SrIr2SnSb in P4/nmm, #129 was studied in r²SCAN, where its volume of the unit cell equals 219.2 Å³ and its number of formula units Z equals 2.